{"compound": "rhombohedral AsAu3KNa2Sb", "space_group": "R3m, no. 160", "method": "DFT-LDA", "conventional cell volume (hexagonal axes, Z = 3) [Å³]": 558.4}
{"compound": "tetragonal O6Pb2TiZr", "space_group": "P4/mmm, no. 123", "method": "DFT (PBE)", "conventional cell volume (10 atoms) [Å³]": 136.3, "volume per atom [Å³]": 13.63}
{"compound": "Ra2PO2N2H", "space_group": "P212121", "method": "r²SCAN+D4", "unit cell volume [Å³]": 492.8, "number of formula units Z": 4}
{"compound": "cubic Laves phase Al2Gd", "method": "vdW-DF3-opt2", "unit cell volume (Z = 8) [Å³]": 487.2, "volume per atom [Å³]": 20.30}
{"compound": "trigonal GaNi3Ti2", "space_group": "P-3m1, no. 164", "method": "r2SCAN meta-GGA", "volume of the unit cell (6 atoms) [Å³]": 76.92}
{"compound": "double perovskite Ca2InNbO6", "method": "DFT (PBE)", "unit cell volume [Å³]": 256.4, "number of atoms in the cell": 20}
{"compound": "orthorhombic Cs2F5HgRb", "space_group": "Pmm2, no. 25", "method": "DFT (PBEsol)", "cell volume (Z = 1) [Å³]": 207.7}
{"compound": "rutile HfO2", "space_group": "P42/mnm, no. 136", "method": "RPBE", "cell volume V [Å³]": 78.09, "number of formula units Z": 2, "volume per atom [Å³]": 13.01}
{"compound": "Hf10Mo3Si", "space_group": "P63/mmc", "method": "r2SCAN meta-GGA", "conventional cell volume (Z = 2) [Å³]": 570.4}
{"compound": "Hf5Ge2Si2", "space_group": "Cmce", "method": "r2SCAN meta-GGA", "cell volume (Z = 4) [Å³]": 666.0}
{"compound": "monoclinic Cd2Mg3S6Zn", "space_group": "Cm, no. 8", "method": "DFT (PBEsol)", "volume of the conventional unit cell (Z = 2) [Å³]": 544.0}
{"compound": "rhombohedral RuW", "space_group": "R-3m, no. 166", "method": "SevenNet-l3i5 (machine-learned potential)", "unit cell volume (hexagonal axes) [Å³]": 91.21, "number of atoms in the cell": 6}
{"compound": "monoclinic Br6CrGd", "space_group": "C2, no. 5", "method": "r²SCAN+U+rVV10", "cell volume [Å³]": 491.7, "number of atoms in the cell": 16}
{"compound": "cubic OPb", "space_group": "Pm-3m, no. 221", "method": "DFT-LDA", "unit cell volume [Å³]": 30.42, "number of atoms in the cell": 2}
{"compound": "tetragonal Cl6Pb2Zn", "space_group": "I4/mmm, no. 139", "method": "r²SCAN+rVV10", "unit cell volume (18 atoms) [Å³]": 423.0}
{"compound": "rhombohedral La2MgNbO6", "space_group": "R-3, no. 148", "method": "DFT (PBEsol)", "cell volume (hexagonal axes, Z = 3) [Å³]": 374.3}